Simulation summary

compound; space group; case; theory; remark; result; experiment
PbF4; C2/c; -; HSE06+D3; -; "calculated density 7.637 g/cm^3; mean nearest-neighbor separation 2.092 Å; a 6.825 Å; b 5.056 Å; cell angle beta (conventional cell) 93.84 degrees; ⟨d⟩ from the Pb site to its 4 NNs 2.092 Å"; PbF4 (I4/mmm): density = 6.7 g/cm³ (293 K)
LaOS; Cmce; S monovacancy (VS), in the growth limit that most favours this defect; r²SCAN with HSE06 band edges; -; "E_form at the VBM (q = 0) 0.68 eV; E_form at the VBM (q = -1) 2.33 eV; E_form at the VBM (q = -2) 4.20 eV"; -
Al2BaBr8; P2/c; -; HSE; -; computed electronic band gap 5.46 eV; -
Al3O3N; R-3m; antisite Al on the N sublattice (AlN), in the growth limit that most favours this defect; r²SCAN with HSE06 band edges; -; E_form at the VBM (q = -2) 20.56 eV; -
Y2CuZn3Ga4; P-4m2; -; r²SCAN; -; formation energy -0.49 eV atom⁻¹; -
RhRuSr2Ge2; P-4m2; neutral Ru monovacancy (VRu), 24-atom host supercell, chemical potentials taken from the elemental phases; HSE; doubtful: it includes the strain energy of another functional's geometry; formation enthalpy 1.49 eV; -
fluorite CaF2; -; applied [001]–[110] shear of +1.12%; GGA-PBEsol; -; "lowest zone-center optical phonon frequency (negative if imaginary) 243.6 cm-1; average lattice thermal conductivity at 300 K 8.602 W/m·K; κl,avg (300 K, no isotope scattering) 8.639 W/m·K"; unstrained CaF2 (Fm-3m): thermal conductivity = 9.7 W/(m K)
Pt3Ca2Ge2; C2/m; -; r²SCAN; -; compression modulus 92 GPa; -
CsFeS2O8; P-3; -; r²SCAN+U shifted to the HSE06 gap; -; "photon energy hν at the 1 per micron onset of direct absorption 3.83 eV; computed optical absorption onset relative to Eg 0.11 eV; photon energy hν at the 10 per micron onset of direct absorption 3.91 eV; α_dir(589 nm) 0.00 per μm; η_max of an ideal 0.5 μm thick solar cell (direct transitions only) 0.3 %"; -
Rb3ThNp3Se8; C2/m; -; r²SCAN+rVV10; -; "number of electrons in occupied 5f states per Np atom 4.2; Np 5f-band center vs. VBM (occupied states) -0.65 eV; number of electrons in occupied 4p states per Se atom 4.7; Se 4p-band center vs. VBM (occupied states) -2.81 eV"; -
Ti3Ni2Zn; P4/mmm; +2.25% shear strain between [001] and [110]; GGA-PBEsol; -; "DOS within ~0.2 eV of EF 1.305 states/eV per atom; strain energy 1.266 meV per atom; shearing stress (τ) 1.352 GPa"; -
Ga3V12Ge; Pmmm; -; r²SCAN; -; "mean Bader effective charge QB of V 0.41 e; mean Bader effective charge QB of Ga -1.18 e; mean Bader effective charge QB of Ge -1.41 e"; -